First-principles data

tetragonal BaIr2Sb2 (I4/mmm) / LDA / E_form -0.38 eV atom⁻¹
La3Te4 (I-43d) / r2SCAN+D3 / E_form -1.88 eV atom⁻¹